- sodium calcium arsenide NaCaAs (F$\bar{4}$3m): HSE (remark: doubtful) harmonic mean of the directional hole effective masses 2.265 mₑ